Simulation summary

Q: What does r2SCAN+rVV10 give for AgScTe₂ (P4̄2₁m, No. 113)?
A: The enthalpy of formation is -0.91 eV atom⁻¹.

Q: What does DFT-r2SCAN give for La₆Mg₅Zn (Cmmm, No. 65)?
A: The enthalpy of formation is -0.15 eV atom⁻¹.

Task: estimate the RPA@r2SCAN result for Li2MgZnN2 (R3m) (remark: doubtful: it includes the strain energy of another functional's geometry).
Answer: enthalpy of formation -0.59 eV atom⁻¹

Task: estimate the DFT-r2SCAN result for Mg₄CoCu₃ (P4/mmm, No. 123).
Answer: enthalpy of formation 0.01 eV atom⁻¹

Task: estimate the DFT-r2SCAN result for ScMn₆GaGe₅ (P6̄m2, No. 187).
Answer: enthalpy of formation -0.28 eV atom⁻¹

Q: What does DFT-r2SCAN give for ZnCrTiS₄ (Imma, No. 74)?
A: The enthalpy of formation is -1.23 eV atom⁻¹.

Task: estimate the SevenNet-0 (machine-learned potential) result for CuAgGaAlO₄ (I4̄, No. 82).
Answer: enthalpy of formation -1.53 eV atom⁻¹

Task: estimate the DFT-r2SCAN result for ScHf2Rh5 (Pbam).
Answer: enthalpy of formation -0.92 eV atom⁻¹

Q: What does DFT-r2SCAN give for FeAsSe (P2₁/c, No. 14)?
A: The enthalpy of formation is -0.20 eV atom⁻¹.

Q: What does r2SCAN+D3(BJ) give for YCuS2 (P2/m)?
A: The enthalpy of formation is -1.67 eV atom⁻¹.

Task: estimate the TPSS result for Y8AsP3Sb4 (I4/mmm) (remark: doubtful: it includes the strain energy of another functional's geometry).
Answer: enthalpy of formation -1.39 eV atom⁻¹

Q: What does DFT-r2SCAN give for LuNbGe (P4/nmm, No. 129)?
A: The enthalpy of formation is -0.72 eV atom⁻¹.

Task: estimate the DFT-r2SCAN result for barium hexafluororhodate(IV) (BaRhF₆) (R3̄, No. 148).
Answer: enthalpy of formation -2.69 eV atom⁻¹

Q: What does DFT-r2SCAN give for MoPdNi₂Ge₂ (P4mm, No. 99)?
A: The enthalpy of formation is -0.23 eV atom⁻¹.

Q: What does r2SCAN+rVV10 give for YScSbTe (R3m, No. 160)?
A: The enthalpy of formation is -1.34 eV atom⁻¹.

Q: What does DFT-r2SCAN give for YbYAl6(BO3)8 (R32)?
A: The enthalpy of formation is -3.05 eV atom⁻¹.

Task: estimate the r2SCAN+rVV10 result for NiCo₂Nb₄Se₁₂ (C2/m, No. 12).
Answer: enthalpy of formation -0.78 eV atom⁻¹

Q: What does DFT-r2SCAN give for Cu₂₁W₁₁Se₄S₄₀ (P1, No. 1)?
A: The enthalpy of formation is -0.52 eV atom⁻¹.

Q: What does r2SCAN+rVV10 give for C₁₂H₁₄N₂O₄Zn (P1̄, No. 2)?
A: The enthalpy of formation is -0.28 eV atom⁻¹.

Task: estimate the SevenNet-0 (machine-learned potential) result for calcium peroxide (CaO₂) (Pa3̄, No. 205).
Answer: enthalpy of formation -1.92 eV atom⁻¹
In the lab, CaO2 (I4/mmm) shows a formation enthalpy of -652.7 kJ/mol (298 K).

Task: estimate the TM result for Cs₂Ca₂H₂Cl₃F (Cmcm, No. 63) (remark: doubtful: it includes the strain energy of another functional's geometry).
Answer: enthalpy of formation -1.95 eV atom⁻¹

Q: What does DFT-r2SCAN give for LaRhSiP (P4/nmm, No. 129)?
A: The enthalpy of formation is -1.31 eV atom⁻¹.

Task: estimate the MS1 result for Fe₅Si (P4/mmm, No. 123).
Answer: enthalpy of formation -0.10 eV atom⁻¹

Q: What does DFT-r2SCAN give for Ta₈Cr (I4/mmm, No. 139)?
A: The enthalpy of formation is 0.05 eV atom⁻¹.

Task: estimate the r2SCAN+rVV10 result for KMgRuCl6 (P312).
Answer: enthalpy of formation -1.61 eV atom⁻¹

Task: estimate the DFT-PBEsol result for ReCu₂Zn (P4/mmm, No. 123).
Answer: enthalpy of formation 0.13 eV atom⁻¹

Task: estimate the r2SCAN+rVV10 result for Cs₂CrSe₃ (Cmcm, No. 63).
Answer: enthalpy of formation -1.08 eV atom⁻¹

Task: estimate the DFT-HSE06 result for hexavanadium tridecaoxide (V₆O₁₃) (P1̄, No. 2).
Answer: enthalpy of formation -2.50 eV atom⁻¹
Experiment gives V6O13 (C2/m) a formation enthalpy of -4456 kJ/mol (298 K).

Q: What does DFT-r2SCAN give for CaRuCuSi2 (I-4m2)?
A: The enthalpy of formation is -0.55 eV atom⁻¹.

Q: What does DFT-PBEsol give for ZrGa₂Al (I4̄m2, No. 119)?
A: The enthalpy of formation is -0.55 eV atom⁻¹.

Q: What does r2SCAN+rVV10 give for K₂NaHTe (P4/mmm, No. 123)?
A: The enthalpy of formation is -0.82 eV atom⁻¹.

Task: estimate the DFT-HSE06 result for Sc₃InS₆ (I4₁/amd, No. 141).
Answer: enthalpy of formation -1.78 eV atom⁻¹